First-principles data

Formula; Space group; System; Theory; Remark; Result
TaPt2Se5Te; Cm; Sb substituting for Te, 1 in 6; rev-vdW-DF2; doubtful: the cells may differ in a second way, such as a distortion that only some of them made, so their differences needn't come from the stated change; density of states within about 0.4 eV of the Fermi energy 0.252 states/eV per atom
Al4CuPt; C2/m; -; r2SCAN+D3(BJ)-ATM; -; density of states within about 0.4 eV of the Fermi energy 0.326 states/eV per atom
CrNi2Rh; F222; biaxial ε∥ = -1.2%, (001) plane; LAK; -; "density of states within about 0.4 eV of the Fermi energy 0.980 states/eV per atom; electron spin polarization in an energy window around EF -26.50 %; largest on-site spin moment 3.018 μB"
GaLa3O; Pm-3m; Cl dopant on an O site (Cl_{O}), sublattice concentration 1/8; HSE06 hybrid DFT; -; density of states within about 0.4 eV of the Fermi energy 0.530 states/eV per atom
CuLiTi4; Cmmm; -; HSE06 hybrid DFT; -; density of states within about 0.4 eV of the Fermi energy 0.461 states/eV per atom
Al5As6In; P-31m; -; r2SCAN meta-GGA; -; "density of states within about 0.4 eV of the Fermi energy 0.278 states/eV per atom; ω_max(Γ) of the simulation cell 359.8 cm^-1; excess enthalpy over a mechanical mixture of P63/mmc AlAs and P63/mmc InAs 36.34 meV/atom"
As2CuPdSr2; P-6m2; neutral Cu on the Pd site (Cu_{Pd}), 24-atom supercell; r2SCAN meta-GGA; -; density of states within about 0.4 eV of the Fermi energy 0.172 states/eV per atom
BaGa2Sr; C2; -; r2SCAN meta-GGA; -; "density of states within about 0.4 eV of the Fermi energy 0.634 states/eV per atom; total-energy difference E − E(ordered Cmcm) 3.592 meV/atom"